Q: What does r2SCAN with HSE06 band edges give for the C interstitial (C_i) in Dy2O3 (Ia-3)?
A: The number of unpaired electrons (q = -2) is 0.00.

Q: What does r2SCAN with HSE06 band edges give for C on P's site in BaZnPF (P4/nmm) (remark: further charges may be stable)?
A: The number of unpaired electrons (q = 0) is 1 and the number of unpaired electrons (q = -1) is 0.00.

Task: estimate the r2SCAN+rVV10 with HSE06 band edges result for the H interstitial (H_i) in AgAuCl4 (C2/c).
Answer: number of unpaired electrons (q = +1) 0.00, number of unpaired electrons (q = 0) 1 and number of unpaired electrons (q = -1) 0.00

Task: estimate the r2SCAN with HSE06 band edges result for a Cr substitutional on Ga (CrGa) in ordered Ga0.75Al0.25P (I-42m) (site 2a at 0 0 0).
Answer: number of unpaired electrons (q = +1) 2, number of unpaired electrons (q = 0) 3, number of unpaired electrons (q = -1) 4 and number of unpaired electrons (q = -2) 5

Task: estimate the r2SCAN+rVV10 with HSE06 band edges result for a Cr substitutional on As (CrAs) in orpiment (As2S3) (site 4e at 0.38 0.18 0.01).
Answer: number of unpaired electrons (q = +1) 2, number of unpaired electrons (q = 0) 3 and number of unpaired electrons (q = -1) 4

Q: What does r2SCAN+rVV10 with HSE06 band edges give for Li on Cd's site in Mg2CdZnSe4 (I-42m) (remark: further charges may be stable)?
A: The number of unpaired electrons (q = 0) is 1 and the number of unpaired electrons (q = -1) is 0.00.

Task: estimate the r2SCAN with HSE06 band edges result for a Mg interstitial (Mg_i) in Mg3MoN4 (Pmn21) (remark: further charges may be stable).
Answer: number of unpaired electrons (q = +2) 0.00 and number of unpaired electrons (q = +1) 1

Q: What does r2SCAN with HSE06 band edges give for antisite Al on the C sublattice (AlC) in ScAl3C3 (P63/mmc) (site 4f at 1/3 2/3 0.09) (remark: further charges may be stable)?
A: The number of unpaired electrons (q = +3) is 0.00, the number of unpaired electrons (q = +2) is 1, the number of unpaired electrons (q = +1) is 0.00, the number of unpaired electrons (q = 0) is 1 and the number of unpaired electrons (q = -1) is 0.00.

Q: What does r2SCAN with HSE06 band edges give for an Al substitutional on Sc (AlSc) in C-type Sc2O3 (site 8a at 0 0 0)?
A: The number of unpaired electrons (q = +1) is 1 and the number of unpaired electrons (q = 0) is 0.00.

Q: What does r2SCAN with HSE06 band edges give for an Al interstitial (Al_i) in AlVO4 (C2/m)?
A: The number of unpaired electrons (q = +3) is 0.00, the number of unpaired electrons (q = +2) is 1, the number of unpaired electrons (q = +1) is 2 and the number of unpaired electrons (q = 0) is 1.

Q: What does r2SCAN with HSE06 band edges give for a Cl substitutional on S (ClS) in Ga2S3 (Imm2) (site 2a at 0 0 0.24)?
A: The number of unpaired electrons (q = +1) is 0.00, the number of unpaired electrons (q = 0) is 1 and the number of unpaired electrons (q = -1) is 0.00.

Task: estimate the r2SCAN+rVV10 with HSE06 band edges result for a Zr substitutional on Sc (ZrSc) in YSc2In3Se6 (C2/m).
Answer: number of unpaired electrons (q = +1) 0.00 and number of unpaired electrons (q = 0) 1

Q: What does r2SCAN with HSE06 band edges give for a Mg substitutional on Sc (MgSc) in Sc2(SeO3)3 (P63/m) (remark: further charges may be stable)?
A: The number of unpaired electrons (q = 0) is 1 and the number of unpaired electrons (q = -1) is 0.00.

Q: What does r2SCAN+rVV10 with HSE06 band edges give for antisite As on the Al sublattice (AsAl) in K3Al2As3 (P21/m) (remark: further charges may be stable)?
A: The number of unpaired electrons (q = +1) is 1, the number of unpaired electrons (q = 0) is 0.00 and the number of unpaired electrons (q = -2) is 0.00.

Q: What does r2SCAN with HSE06 band edges give for a missing Sr atom (VSr) in Sr3Ta6Si4O26 (P-62m)?
A: The number of unpaired electrons (q = +2) is 0.00, the number of unpaired electrons (q = +1) is 1, the number of unpaired electrons (q = 0) is 0.00 and the number of unpaired electrons (q = -2) is 0.00.

Task: estimate the r2SCAN with HSE06 band edges result for a Cr substitutional on Ti (CrTi) in CaTiTeO6 (P312).
Answer: number of unpaired electrons (q = +2) 0.00, number of unpaired electrons (q = +1) 1, number of unpaired electrons (q = 0) 2 and number of unpaired electrons (q = -1) 3